DFT results

Crystal; Symmetry; Case; Functional; Electronic specific heat coefficient C_el/T [mJ/(mol K²)]
Z-phase TaCrN; -; under biaxial strain of -0.75% in the (001) plane; PBEsol+DMFT; 2.517
ZrTi5Ga2O2; Amm2; -; PBEsol+DMFT; 19.29
Rh₇Ga; Fm3̄m; -; PBEsol+DMFT; 24.224
Nb₂Ru₃; I4/mmm; -; PBEsol+DMFT; 13.095
V₅Sb₄; I4/m; (110) slab, 6.9 Å thick; PBEsol+DMFT; 21.834
CaRhCoP₂; I4̄m2; (100)-plane biaxial strain: +1.5%, cell clamped out of plane; PBEsol+DMFT; 10.690
MoZn₄Cd₂; I4/mmm; -; PBEsol+DMFT; 13.090
YFeAl4; Pmma; (001) surface, 20.0 Å film; PBEsol+DMFT; 9.696